Computed values

Calculations on TiCu₄In [F-43m, cubic] with r2SCAN meta-GGA yield a volume of 14 Å³ per atom. Calculations on Al₄Si₄Te₃S [Pm, monoclinic] with rVV10 yield a heat of formation of -0.3 eV/atom.